Simulation summary

Q: What does SCAN+rVV10 give for tetragonal SrAg₆Sn₂ in #123?
A: The cell volume V (Z = 1) is 193.3 Å³.